{"formula": "LaEuN₂", "sg": "#166", "xc": "DFT-r2SCAN", "unit-cell volume (hexagonal axes) [Å³]": 208.7, "number of atoms in the cell": 12, "volume per atom [Å³]": 17.39}
{"formula": "Ba₂YInSe₅", "sg": "#36", "xc": "MACE-MPA-0 (machine-learned potential)", "cell volume V (36 atoms) [Å³]": 1120}